When (POCl3)(PO2Cl3) (P1) is calculated with r2SCAN+D4, the unit cell volume is 269.1 Å³, the number of formula units Z is 1 and the volume per atom is 24.46 Å³.
When RhCu₂ (Cmcm, No. 63) is calculated with DFT (LDA), the unit cell volume is 142.5 Å³, the number of atoms in the cell is 12 and the volume per atom is 11.87 Å³.
When CoMn₃O₄ (Cmmm, No. 65) is calculated with r2SCAN+U, the unit cell volume (16 atoms) is 169.9 Å³ and the volume per atom is 10.62 Å³.
We ran r2SCAN+D3(BJ) on AlB5N5As (P-6m2) and found that its unit cell volume is 135.0 Å³, its number of formula units Z is 1 and its volume per atom is 11.25 Å³.
We ran DFT (PBEsol) on Hf₄Al₃ (P6/mmm, No. 191) and found that its unit cell volume is 130.6 Å³, its number of formula units Z is 1 and its volume per atom is 18.66 Å³.
When La₃Cr₂N₆ (I4/mmm, No. 139) is calculated with DFT (r2SCAN), the unit cell volume (22 atoms) is 296.6 Å³.
We ran EAM (force field) on PtCu (Pm-3m) and found that its unit cell volume (Z = 1) is 24.92 Å³.
When GeCl₃F₃Si (C2/m, No. 12) is calculated with HSE06+D3, the unit cell volume is 802.8 Å³ and the number of atoms in the cell is 32.
We ran DFT (r2SCAN) on Sc₈Cu₂Al (C2/m, No. 12) and found that its unit cell volume (Z = 2) is 464.2 Å³.
When Cs₃AgMoWO₈ (P3m1, No. 156) is calculated with hybrid DFT (HSE06), the unit cell volume (Z = 1) is 297.4 Å³.
We ran DFT (PBEsol) on MgCdZn₂Te₄ (P4̄m2, No. 115) and found that its unit cell volume is 246.1 Å³, its number of atoms in the cell is 8 and its volume per atom is 30.77 Å³.
When ordered Cs₀.₂₅Rb₀.₇₅Br (Cmmm, No. 65) is calculated with r2SCAN+rVV10, the unit cell volume is 670.2 Å³ and the number of atoms in the cell is 16.
When Li₂PdH₄ (P4₂/mnm, No. 136) is calculated with DFT (r2SCAN), the unit cell volume is 131.5 Å³, the number of formula units Z is 2 and the volume per atom is 9.390 Å³.
We ran MACE-MPA-0+D3(BJ) (machine-learned potential) on Te₅Se (C2, No. 5) (remark: doubtful) and found that its unit cell volume (Z = 2) is 351.6 Å³.
When Ti₃ReSe₈ (P3̄m1, No. 164) is calculated with r2SCAN+rVV10, the unit cell volume (Z = 1) is 260.6 Å³.
When PdBiAs (P2₁3, No. 198) is calculated with DFT (r2SCAN), the unit cell volume (12 atoms) is 262.8 Å³.
When HfIn2Zn (I-4m2) is calculated with HISS, the unit cell volume (Z = 2) is 163.5 Å³.
We ran DFT (r2SCAN) on CsBa7Sc4Nb4O24 (P-43m) and found that its unit cell volume is 564.0 Å³ and its number of atoms in the cell is 40.
When Sc₄Zr₂Ti₃Al₁₉ (Pmmm, No. 47) is calculated with DFT (r2SCAN), the unit cell volume is 477.1 Å³ and the number of formula units Z is 1.
When hexagonal lithium zinc antimonide is calculated with r2SCANh, the unit cell volume (6 atoms) is 121.1 Å³ and the volume per atom is 20.18 Å³.
We ran DFT (r2SCAN) on Mg3PdPt2 (Cmmm) and found that its unit cell volume is 186.2 Å³ and its number of formula units Z is 2.
We ran DFT (PBE) on NiAs-type ScTe (P63/mmc) and found that its unit cell volume (4 atoms) is 102.7 Å³ and its volume per atom is 25.67 Å³.
We ran DFT (r2SCAN) on IrWO₄ (I4₁md, No. 109) and found that its unit cell volume is 265.6 Å³ and its number of formula units Z is 4.
We ran hybrid DFT (HSE06) on Ba₅Nb₂O₉ (I4/mmm, No. 139) and found that its unit cell volume (32 atoms) is 531.8 Å³.
We ran r2SCAN+rVV10 on YSe₂F (P2₁, No. 4) and found that its unit cell volume is 1596 Å³, its number of formula units Z is 18 and its volume per atom is 22.16 Å³.
We ran r2SCAN+rVV10 on MoBS₃ (P3̄m1, No. 164) and found that its unit cell volume is 167.6 Å³ and its number of atoms in the cell is 10.
We ran optPBE-vdW on BaAu₂Te₂ (P3̄m1, No. 164) and found that its unit cell volume (5 atoms) is 163.6 Å³.
We ran PET-OMat-S (machine-learned potential) on MgLiSn (F4̄3m, No. 216) and found that its unit cell volume (Z = 4) is 262.5 Å³.
When InW₂N₅ (P4₂/mnm, No. 136) is calculated with DFT (r2SCAN), the unit cell volume (Z = 2) is 235.2 Å³ and the volume per atom is 14.70 Å³.
When NbMo2Si3C6 (P3m1) is calculated with PET-OMat-S (machine-learned potential), the unit cell volume (12 atoms) is 142.3 Å³ and the volume per atom is 11.85 Å³.
We ran DFT (r2SCAN) on GaAl₃As₂Bi₂ (P3m1, No. 156) and found that its unit cell volume is 218.5 Å³ and its number of atoms in the cell is 8.
We ran PET-MAD-S 1.6+D3(BJ) (machine-learned potential) on SeAt (P1̄, No. 2) (remark: doubtful: it relaxed to a cell whose proportions differ from the given one's by over 8%) and found that its unit cell volume (4 atoms) is 164.5 Å³.